DFT results

- Rh4CaBa (F-43m): DFT-r2SCAN EFG Vzz (Ba) 0.00 ×10²¹ V/m², EFG Vzz (Ca) 0.00 ×10²¹ V/m², EFG Vzz (Rh) -3.36 ×10²¹ V/m², asymmetry parameter of the electric field gradient at Rh 0.00